{"compound": "Sr4In3Sn", "space_group": "Pmm2", "method": "r²SCAN", "Fermi-level DOS including spin-orbit effects [per eV per atom]": 0.33}